| Compound | Space group | System | Functional | Remark | Result | experiment |
|---|---|---|---|---|---|---|
| intermetallic TiNbVBi | I4/mmm, no. 139 | biaxially strained by -1% in the (100) plane | PET-OMAD-S (machine-learned potential) | without LO-TO splitting | highest-frequency Γ mode without LO–TO splitting 243 cm-1 | - |
| orthorhombic CoErO₃ | - | - | r²SCAN+U | - | phonon free energy Fph(50 K) 71 meV/atom; phonon free energy Fph(100 K) 70 meV/atom; phonon free energy Fph(200 K) 62 meV/atom; phonon free energy Fph(298 K) 48 meV/atom; phonon free energy Fph(600 K) -32 meV/atom; phonon free energy Fph(1000 K) -192 meV/atom | - |
| KNbO₃/LaScₓY₁₋ₓO₃ (x = 0.5) (substrate: LaScO₃(001)) | - | - | a dielectric-dependent hybrid with spin–orbit coupling | this method failed a lab check: barrier for electrons | band offset CBM(LaSc₀.₅Y₀.₅O₃) − CBM(KNbO₃) 3.535 eV | - |
| C₁₁H₅AuCl₂F₅N | P1̄, no. 2 | - | r²SCAN+rVV10 shifted to the HSE06 gap | - | RI at 589 nm (vibration direction 50° from a) 1.64; refractive index at 589 nm nearly normal to the ab plane 1.92; refractive index at 589 nm in a direction 23° from the b axis 1.96 | - |
| VSnS4 | Imma | (110) surface, 7.4 Å film | HSE06 | doubtful | WF 5.82 eV | - |
| strontium gallium iridium oxide Sr₂GaIrO₆ | P2₁/c, no. 14 | - | r2SCAN | - | gallium 4s occupation number per atom 0.4; DOS-weighted average of E − E_VBM over occupied Ga 4s states -8.08 eV; gallium 4p occupation number per atom 0.7; DOS-weighted average of E − E_VBM over occupied Ga 4p states -5.63 eV; iridium 5d occupation number per atom 6.4; DOS-weighted average of E − E_VBM over occupied Ir 5d states -4.66 eV | - |
| barium palladium arsenide BaPd₃As | P4/nmm, no. 129 | - | r2SCAN | - | interband part of Im ε(ω) at a photon energy of 3 eV 11; interband part of Im ε(ω) at a photon energy of 5 eV 5.4 | - |
| MgBa₂C₆O₆N₆(0001) surface | R3̄, no. 148 | top layer Ba, then C₃O₃N₃ | r2SCAN | - | filled surface-state level above Ev 0.14 eV; directionally averaged tensile surface stress -0.4 N/m | - |
| Fr₃TeSe | P3, no. 143 | neutral Te vacancy defect (site 2 of 2), 30-atom supercell | HSE06 | doubtful: a hybrid seldom loses a moment, so this one has probably kept a false state from its start | calculated largest energy gap near the Fermi level 1.469 eV; total spin moment ms of the cell 0.000 μB; largest local magnetic moment (spin contribution) 0.000 μB | - |
| cesium potassium antimonide Cs₂KSb | P6₃/mmc, no. 194 | - | HSE06+D3 | - | atomic volume 46.6 Å3/atom | - |
| MgCs₂BrClI₂ | Immm, no. 71 | - | r2SCAN | - | lowest q = 0 optical phonon frequency ν_opt (minus sign if imaginary) 32.66 cm-1; mean high-frequency relative permittivity 3.021; polarization-averaged long-wavelength refractive index 1.738 | - |
| barium thulium iron oxide BaTmFe₄O₇ | P2₁, no. 4 | - | r²SCAN+U and HSE06 | - | highest longitudinal-optic (LO) polar mode frequency 653 cm-1 | - |
| Fe₄O₃F₅ | Cmcm, no. 63 | - | r²SCAN+U | - | atomic volume 11.3 Å3/atom | - |
| amorphous 57Al₂O₃-33Y₂O₃-10Ta₂O₅ (mol%) | - | - | r2SCAN | a learned potential made the glass | static relative permittivity εr 12.8 | - |
| Sr₄LaO₁₀B₃ | Cm, no. 8 | temperature: 300 K | r2SCAN | - | upper cut-off frequency enclosing 50% of the integrated spectral thermal conductivity κ(ω) for 100 nm grains 70 cm-1; upper cut-off frequency enclosing 90% of the integrated spectral thermal conductivity κ(ω) for 100 nm grains 201 cm-1 | - |
| Al₂ZnO₄ spinel | Fd3̄m, no. 227 | p-type carriers | r²SCAN with spin–orbit coupling | - | maximum power factor per unit relaxation time (PF/τ) at room temperature 33 ×10¹⁰ W/(m K² s); maximum power factor per unit relaxation time (PF/τ) at 600 K 66 ×10¹⁰ W/(m K² s); maximum power factor per unit relaxation time (PF/τ) at 900 K 82 ×10¹⁰ W/(m K² s) | - |
| zirconium manganese gallium germanide ZrMn₆GaGe₅ | P6̄m2, no. 187 | - | r2SCAN | - | net spin moment 0.96 μB per atom | - |
| Bi₂O₆S | C2/c, no. 15 | Sn on the Bi site, growth conditions most conducive to defect formation | r²SCAN with HSE06 band edges | - | defect formation energy at the valence band maximum (q = 0) 1.92 eV; defect formation energy at the valence band maximum (q = -1) 3.77 eV | - |
| BeSnSb2 | I-42d | - | PET-OMAD-S (machine-learned potential) | - | atomic volume 27.5 Å3/atom | - |
| Ho2Te4O11 | C2/c | - | HSE06 | 4f levels left out | calculated minimum direct band gap 4.72 eV; bandgap calculated with spin–orbit coupling (SOC) 4.60 eV; calculated min. direct gap (incl. SOC) 4.69 eV | - |
| Cu₃La₄O₄S₄ | I4̄2m, no. 121 | - | r2SCAN | - | resistivity–mean free path product along the worst axis 123 ×10⁻¹⁶ Ω m² | - |
| SrGe₃S₄ | Pm, no. 6 | p-type carriers | HSE06 with spin–orbit coupling | - | maximum power factor per unit relaxation time (PF/τ) at room temperature 6.8 ×10¹⁰ W/(m K² s); maximum power factor per unit relaxation time (PF/τ) at 600 K 16 ×10¹⁰ W/(m K² s); maximum power factor per unit relaxation time (PF/τ) at 900 K 27 ×10¹⁰ W/(m K² s) | - |
| zirconium aluminum carbide Zr₃Al₃C₅ | P6₃/mmc, no. 194 | - | the RPA on formation and cohesion (on r²SCAN's orbitals) | - | E_coh (RPA) 6.46 eV per atom | - |
| TaGeSb | P4/nmm | - | mBEEF | - | calculated band gap Eg 0.00 eV | - |
| SiO2 | I-4 | - | r2SCAN | - | EFG Vzz (Si) 0.55 ×10²¹ V/m²; silicon electric field gradient (EFG) asymmetry parameter 0.53 | - |
| Al₂AsP | R3m, no. 160 | - | PBEsol | - | formation energy per atom -0.50 eV per atom | - |
| S | Cmme | - | r²SCAN+D3(BJ) | without LO-TO splitting | highest-frequency Γ mode without LO–TO splitting 749 cm-1 | S (orthorhombic (rhombic), Fddd): highest zone-centre phonon 473 cm⁻¹ (polycrystal, 300 K, Raman-active Ag internal mode, Raman scattering) |
| Lu2MnSe4 | Fd-3m | - | HSE06 | - | electronic dielectric constant 5.98; refractive index (RI) 2.45; n_max − n_min 0.000; below-bandgap Fresnel reflectance 0.176; clamped-ion polarisability 27.2 Å³ per formula unit | - |
| Li3Y3Pd2PtSi3 | Cm | Cm order | LC-ωPBE | doubtful: it includes the strain energy of another functional's geometry | E − E(Imm2 ordering) -0.089 meV/atom | - |
| AmTeO₅ | P1̄, no. 2 | - | r2SCAN | - | maximum spin moment within an atomic sphere 4.49 μB | - |
| samarium beryllium scandium sulfide SmBe₂ScS₅ | Cm, no. 8 | - | PET-OMat, harmonic, on a structure that the potential relaxed and DFT didn't | - | MLIP-predicted lowest ω_opt(Γ) (< 0 if imaginary) 16 cm-1; highest zone-centre mode wavenumber from an ML force field neglecting LO/TO splitting 656 cm-1; lowest phonon frequency at cell-doubling wavevectors from a machine-learning potential (negative if imaginary) 8 cm-1; most negative phonon frequency (MLIP, 0 if no imaginary modes) 0 cm-1; highest phonon frequency from a machine-learned interatomic potential 674 cm-1; first moment of the normalised phonon DOS from a machine-learned potential 278 cm-1 | - |
| intermetallic Co₈Pt₃ | C2/m, no. 12 | - | r2SCAN | - | Drude plasma frequency 5.33 eV; Fermi-surface rms average of vF 4.12 ×10⁵ m/s; ρλ 9.70 ×10⁻¹⁶ Ω m²; minimum plasma frequency 5.04 eV; maximum plasma frequency 5.61 eV; figure of merit ρλ along the optimal transport axis 8.59 ×10⁻¹⁶ Ω m² | - |